| Formula | Space group | Theory | Result |
|---|---|---|---|
| rhombohedral NiPt$_2$Cu | R-3m | r2SCAN+SOC | magnetization due to electron spin 0.26 T |
| Sr3MgGa2 | P4/mmm | DFT (r2SCAN) | reflectivity for light of wavelength 450 nm 57 %; reflectivity for light of wavelength 550 nm 65 %; reflectivity for light of wavelength 633 nm 66 %; reflectivity for light of wavelength 650 nm 66 % |